Computed values

Q: What does r²SCAN give for BaYGe (space group Pnma, No. 62)?
A: The compression modulus is 40 GPa.

Q: What does r²SCAN+rVV10 give for Tl4AsI7 (space group C2/m, No. 12)?
A: The Bader volume averaged over Tl sites is 34.4 Å3, the Bader volume averaged over As sites is 17.9 Å3 and the Bader volume averaged over I sites is 45.1 Å3.

Q: What does r²SCAN give for the ZnMnO2 (102) surface (space group I-42d, No. 122)?
A: The surface energy σ is 1.11 J/m².

Task: estimate the PET-OMAD-S (machine-learned potential) result for Al4Si2SeS (space group C2, No. 5).
Answer: average volume per atom 22.4 Å³/atom

Q: What does r²SCAN give for Eu2CrH6 (space group Fm-3m, No. 225)?
A: The average volume per atom is 11.2 Å³/atom.

Q: What does GAM give for CaAuO2 (space group Cmmm, No. 65)?
A: The density of electronic states g(E) within roughly 0.2 eV on either side of the Fermi level is 0.083 states/eV per atom, the Hill shear modulus is 38.94 GPa, the E_VRH is 102.4 GPa, the Hill-averaged Poisson ratio is 0.315, the isotropic aggregate V_P is 4.362 km s⁻¹ and the v_t (polycrystal) is 2.267 km s⁻¹.

Q: What does r²SCAN give for a dilute Bi solute in L10 CoPt (space group P4/mmm) (remark: it replaces Co)?
A: The dissolution enthalpy under solute-saturated conditions is 1.66 eV and the ΔV on adding the solute is 14.7 Å³ per solute atom.

Q: What does r²SCAN give for Cs2SrPuO6 (space group Fm-3m, No. 225)?
A: The nearest-neighbour Pu–O distance is 1.97 Å, the nearest-neighbour Sr–O distance is 2.54 Å and the nearest-neighbour Cs–O distance is 3.20 Å.

Task: estimate the r²SCAN result for Mg-doped Cu at 600 K.
Answer: grain boundary segregation free energy -0.460 eV, minimum segregation energy -0.618 eV and ΔV per solute atom 5.38 Å3

Task: estimate the r²SCAN+rVV10 result for ordered InSe0.75S0.25 (space group Pmn21, No. 31).
Answer: EFG tensor eigenvalue V_zz for S -9.67 ×10²¹ V/m², asymmetry parameter η of the S EFG tensor 0.45, magnitude of the S quadrupole coupling constant 16.2 MHz and highest S NQR frequency 8.38 MHz

Task: estimate the r²SCAN result for HgTa2O6 (space group Pbcn).
Answer: theoretical density 9.36 g/cc, E_compound − E_competing phases 36 meV per atom and cohesive energy per atom 6.20 eV per atom

Task: estimate the r²SCAN+U result for NdMn3V4O12 (space group R-3, No. 148).
Answer: EFG tensor eigenvalue V_zz for Mn 10.9 ×10²¹ V/m², asymmetry parameter η of the Mn EFG tensor 0.33, magnitude of the Mn quadrupole coupling constant 86.7 MHz and highest Mn NQR frequency 25.5 MHz

Q: What does r²SCAN give for the (110) surface of Li2Cu2TeO6 (space group C2/m) (ending in O over Cu)?
A: The surface energy σ is 0.68 J/m².

Task: estimate the r²SCAN result for ZrNb2Sb (space group Cmcm).
Answer: 11 component of the elastic stiffness tensor in Voigt notation 189 GPa, 12 component of the elastic stiffness tensor in Voigt notation 124 GPa, 13 component of the elastic stiffness tensor in Voigt notation 134 GPa, 22 component of the elastic stiffness tensor in Voigt notation 242 GPa, 23 component of the elastic stiffness tensor in Voigt notation 87.9 GPa and 33 component of the elastic stiffness tensor in Voigt notation 195 GPa

Q: What does r²SCAN+U and HSE06 give for Ni2CoO2(BO3) ludwigite?
A: The ion-clamped dielectric constant is 4.75, the ionic contribution to the dielectric constant is 4.01, the optical index n is 2.18, the birefringence magnitude is 0.141, the reflectance in the transparent region below the gap is 0.138 and the electronic contribution to the polarizability is 10.7 Å³ per formula unit.

Q: What does r²SCAN give for TaMoCo4 (space group F-43m, No. 216)?
A: The average volume per atom is 12.6 Å³/atom.